DFT results

Au6HfMn (C2/m, #12), +2.4% uniaxial strain parallel to [010] by PET-OMat-S (machine-learned potential) → energy relative to the unstrained cell 2.073 meV/atom, uniaxial stress, positive in tension 1.641 GPa
NaSbSe2 (R-3m, #166), under biaxial strain of +1.5% in the (11-20) plane by PET-OMat-S (machine-learned potential) → energy relative to the unstrained cell 2.469 meV/atom, mean in-plane stress, positive in tension 0.968 GPa
Au2HgScSi2 (P-6m2, #187), under biaxial strain of +1.5% in the (0001) plane by DFT (r2SCAN) (remark: doubtful) → energy relative to the unstrained cell 4.444 meV/atom
Al2MnV (F-43m, #216), -3% uniaxial strain parallel to [110] by DFT (r2SCAN) → energy relative to the unstrained cell 6.736 meV/atom, uniaxial stress, positive in tension -5.519 GPa
B2 AgCd, under biaxial strain of +2.25% in the (001) plane by PET-OMat-S (machine-learned potential) → energy relative to the unstrained cell 1.209 meV/atom, mean in-plane stress, positive in tension 0.501 GPa
Cu2SnTe3 (Imm2), +2% biaxial strain in the (010) plane by hybrid DFT (HSE06) → energy relative to the unstrained cell 6.690 meV/atom, mean in-plane stress, positive in tension 1.800 GPa
CoNi3 (P-6m2, #187), under biaxial strain of +1.5% in the (0001) plane by MEAM (force field) → energy relative to the unstrained cell 5.802 meV/atom, mean in-plane stress, positive in tension 5.437 GPa
L12 Pd3Sn (Pm-3m, #221), under biaxial strain of -1% in the (001) plane by PET-OMat-S (machine-learned potential) → energy relative to the unstrained cell 1.935 meV/atom, mean in-plane stress, positive in tension -1.928 GPa
HfZr2S2Se4 (P3m1), -0.75% biaxial strain in the (0001) plane by rVV10 → energy relative to the unstrained cell 1.210 meV/atom, mean in-plane stress, positive in tension -1.048 GPa
3R-S2W (R3m, #160), shear strain of +4.5% between the [1-100] and [11-20] directions by GFN1-xTB (tight binding) → energy relative to the unstrained cell 8.998 meV/atom, shear stress 3.780 GPa
BFe2 (I4/mcm, #140), under biaxial strain of -1.2% in the (001) plane by r²SCAN+rVV10 (remark: doubtful) → energy relative to the unstrained cell 3.554 meV/atom, mean in-plane stress, positive in tension -5.586 GPa
Al6AsP5 (Cm), +2% uniaxial strain along [001], other dimensions held by GFN1-xTB (tight binding) → energy relative to the unstrained cell 3.226 meV/atom, uniaxial stress, positive in tension 2.334 GPa
GeLi2S4Sn (Cm, #8), under biaxial strain of -0.5% in the (100) plane by DFT (r2SCAN) → energy relative to the unstrained cell 0.313 meV/atom, mean in-plane stress, positive in tension -0.430 GPa
BaPb3 (R-3m, #166), +2.25% uniaxial strain parallel to [0001] by PET-MAD-S 1.6 (machine-learned potential) → energy relative to the unstrained cell 2.376 meV/atom, uniaxial stress, positive in tension 0.983 GPa
Si6GeC5 (P31m), +4.5% shear strain between [1-100] and [0001] by MACE-MPA-0 (machine-learned potential) → energy relative to the unstrained cell 6.126 meV/atom, shear stress 3.570 GPa
AsInSeZn (R3m, #160), +1% equibiaxial strain in (0001), other strain components zero by DFT-PBEsol → energy relative to the unstrained cell 1.615 meV/atom, mean in-plane stress, positive in tension 1.330 GPa